Computed values

Formula, Symmetry, Functional, Cu EFG Vzz [10²¹ V/m²], Field-gradient asymmetry (Vxx − Vyy)/Vzz at the Cu nucleus, ⁶³Cu nuclear quadrupole resonance frequency [MHz], ⁶³Cu nuclear quadrupole coupling constant (NQCC) [MHz]
RaCuP, "P6_3/mmc, no. 194", r2SCAN+rVV10, 13.34, 0.00, 35.48, 70.95